Simulation summary

With r2SCAN meta-GGA, we obtain for Th6Pr4H6Se15 (space group P-6) a unit-cell volume of 1380 Å³ and a number of atoms in the cell of 62.

Calculations on C15 Ir2Gd with RPBE yield a conventional cell volume (24 atoms) of 448.3 Å³.